Simulation summary

crystal; space group; functional; result
Co2Sn13; P-1; r2SCAN meta-GGA; "volume of the unit cell (15 atoms) 388.1 Å³; volume per atom 25.87 Å³"
Si2N2O; Cmc21; GGA-PBEsol; volume of the conventional unit cell (20 atoms) 239.5 Å³
Mg2HgO3; C2/m; r2SCAN meta-GGA; "unit cell volume 270.1 Å³; number of atoms in the cell 24"
Y4Rh3Pt9; R-3m; r2SCAN meta-GGA; unit cell volume (hexagonal axes, 144 atoms) 2591 Å³
ZrGa4C4; P-3m1; r2SCAN meta-GGA; "unit cell volume (Z = 2) 223.2 Å³; volume per atom 12.40 Å³"
ScNi; Pm-3m; r2SCAN meta-GGA; "unit-cell volume 31.27 Å³; number of atoms in the cell 2"
K4YPu3O12; P-1; r2SCAN+U; "volume of the unit cell 308.8 Å³; number of formula units Z 1"
La2Cu4AuGe3; P-4m2; r2SCAN meta-GGA; cell volume V (Z = 1) 184.1 Å³